Computed values

| crystal | space group | system | method | result |
|---|---|---|---|---|
| hexagonal SrPdCu | P-6m2, hexagonal | - | DFT (r2SCAN) | Sr 4d partial density of states at the Fermi level per eV per Sr atom 0.31; Pd 4d partial density of states at the Fermi level per eV per Pd atom 0.17; Cu 3d partial density of states at the Fermi level per eV per Cu atom 0.12 |
| orthorhombic Na2AuBi | Cmcm, orthorhombic | temperature: 600, bands: hse06, carriers: electrons, doping: 19 | AMSET without the carriers' screening of phonons (r2SCAN's bands fitted to HSE06's, with spin-orbit coupling) | AMSET-predicted Seebeck coefficient α at 600 K for 10¹⁹ cm⁻³ electron doping -300 uV/K |